Simulation summary

According to optB88-vdW, MgZn2O3 (P3m1, trigonal) has a volume of the unit cell (6 atoms) of 73.36 Å³. At the PBE0 level, BaY2ZnO5 (Pnma, orthorhombic) shows a unit cell volume (Z = 4) of 496.1 Å³. At the r2SCAN level, Pd2CuAg (R-3m, rhombohedral) shows a volume of the unit cell (hexagonal axes, 12 atoms) of 176.3 Å³. At the rigid-ion Morse (force field) level, B8 BaO shows a unit cell volume (Z = 2) of 83.54 Å³ and a volume per atom of 20.89 Å³. According to PBEsol, ordered Si0.5Ge0.5O2 (I-4, tetragonal) has a volume of the unit cell (12 atoms) of 184.7 Å³ and a volume per atom of 15.39 Å³. At the r2SCAN level, HfZrFe4 (F-43m) shows a cell volume V of 351.4 Å³ and a number of formula units Z of 4. At the PBE level, BaZnO2 (P3121) shows a cell volume (Z = 3) of 207.1 Å³ and a volume per atom of 17.26 Å³. At the HSE06 level, InAl2P3 (Cc, monoclinic) shows a unit cell volume (24 atoms) of 529.2 Å³.